perovskite NdTiO3 by r2SCAN+U (remark: 4f levels left out) -> energy above hull 0.0 meV/atom, density 6.46 g/cm³, net moment without 4f moments 1 μB per formula unit
La3CmO7 (Cmcm) by r2SCAN -> energy above hull 1 meV/atom, cohesive energy 6.58 eV/atom, density 7.26 g/cm³, net moment 5 μB per formula unit, formation energy with spin-orbit coupling -3.401 eV/atom
Ba2Ag2ZnO2Se2 (Cmce) by r2SCAN -> energy above hull 21 meV/atom, cohesive energy 4.06 eV/atom, density 6.68 g/cm³
VIrSi (F-43m) by r2SCAN -> energy above hull 62 meV/atom, cohesive energy 6.23 eV/atom, density 9.67 g/cm³, formation energy with spin-orbit coupling -0.735 eV/atom